| compound | symmetry | case | method | remark | result | measured |
|---|---|---|---|---|---|---|
| triclinic In$_{8}$Ge$_{6}$O$_{28}$BP | P1 | - | DFT-r2SCAN | - | magnetization M 0.0 Bohr magnetons per atom | - |
| triclinic C$_{32}$H$_{30}$CoN$_{2}$O$_{10}$ | P-1 | - | DFT-HSE06 | - | computed min. direct gap 4.06 eV | - |
| Zn3As2O6 | Pbam | - | DFT-r2SCAN | - | hull distance 0.0 meV per atom; cohesive energy per atom 3.99 eV/atom; volumetric mass density 4.26 g/cm3 | density 4.27 g/cm³ (reinerite, specific gravity) |
| rhombohedral MoCr$_{3}$Nb$_{2}$ | R-3m | biaxially strained by -1% in the (0001) plane | PET-OMat-S (machine-learned potential) | - | softest optical mode frequency at q = 0 (negative if unstable) 150.7 cm^-1 | - |
| monoclinic CdBiS$_{2}$Br | C2/m | substitutional Tb on the Cd site, 2c site (0, 0, 0.5) | r²SCAN with HSE06 band edges | further charges may be stable; 4f levels left out | (+/0) thermodynamic transition level above the valence band edge 2.57 eV; (+/0) thermodynamic transition level below the conduction band edge 0.01 eV | - |
| wurtzite AlN | P6$_{3}$mc | C–C defect pair (C$_{\mathrm{N}}$–C$_{\mathrm{N}}$) | PBE0 | - | (2+/0) thermodynamic transition level above the valence band edge 1.84 eV; (0/−) thermodynamic transition level above the valence band edge 2.16 eV; (−/2−) thermodynamic transition level above the valence band edge 3.12 eV | - |
| C2/m Pt$_{3}$Si(11-1) on top of P4mm barium titanate (100), coincidence cell 2 | - | - | r²SCAN+rVV10 | - | shortest interatomic distance across the interface 1.69 Å; interface dipole (ID) 0.847 eV | - |
| monoclinic V$_{2}$In$_{2}$O$_{7}$ | C2/m | - | r²SCANh | - | magnetization M 0.2 Bohr magnetons per atom | - |
| monoclinic RuNaOBr$_{4}$ | C2/m | - | DFT-HSE06 | - | max. abs. magnetic moment per Ru atom (within atomic spheres) 0.38 μ_B | - |
| triclinic ordered AgTe$_{0.5}$S$_{0.5}$ | P1 | - | r²SCAN+rVV10 | - | computed min. direct gap 0.73 eV; computed electronic band gap E$_{g}$ with SOC included 0.55 eV | - |
| K2NiF4-type Rb2MgF4 | I4/mmm | (116) surface, ending in RbF over half a plane of F and Mg | DFT-r2SCAN | - | position of filled surface states above the valence band edge 0.53 eV; isotropic surface stress f (tensile positive) 0.1 N/m | - |
| orthorhombic HgAg$_{2}$SiSe$_{2}$Te$_{2}$ | Fmm2 | - | DFT-PBEsol | - | cell volume per atom 28 Å³/atom | - |
| MnHfSe3 | Ama2 | - | r²SCAN+rVV10 | - | average Bader charge of Mn 1.15 e; average Bader charge of Hf 2.05 e; average Bader charge of Se -1.06 e | - |
| rhombohedral Co$_{6}$Nb$_{4}$Ta$_{3}$ | R-3m | - | DFT-PBEsol | - | density of states within about 0.4 eV of the Fermi energy 1.025 states/eV per atom | - |
| monoclinic UBi$_{2}$Na$_{3}$Te$_{6}$ | C2/m | - | r²SCAN+rVV10 | - | zz component of the Bi electric-field-gradient tensor in its principal axis system -6.88 ×10²¹ V/m²; EFG asymmetry parameter η at the Bi site 0.07; unsigned quadrupole coupling constant (QCC) of Bi 70.2 MHz; Bi NQR frequency ν$_{NQR}$ (highest line) 11.7 MHz | - |
| monoclinic Cu$_{2}$Pt$_{3}$Pd$_{2}$ | C2/m | - | DFT-r2SCAN | - | hyperbolic spectral bandwidth Δ(ħω) 0.00 eV; mean imaginary dielectric constant ε₂ due to interband transitions at wavelengths of 800 to 2500 nm 65 | - |